{"compound": "Cs2MgH4", "space_group": "I4/mmm", "system": "-1.6% uniaxial strain along [100]", "method": "DD-RSH-CAM", "calculated minimum direct band gap [eV]": 5.449}
{"compound": "Sr₂ScTaO₆ (strontium scandium tantalum oxide)", "space_group": "P4/mmm, No. 123", "method": "HSEsol", "calculated minimum direct band gap [eV]": 4.460}
{"compound": "C18H14O2Se2", "space_group": "P-1", "method": "HSE06+D3(BJ)", "calculated minimum direct band gap [eV]": 1.521}
{"compound": "SrTeF₆", "space_group": "Fm-3m, No. 225", "method": "DD-r2SCANH", "calculated minimum direct band gap [eV]": 8.419}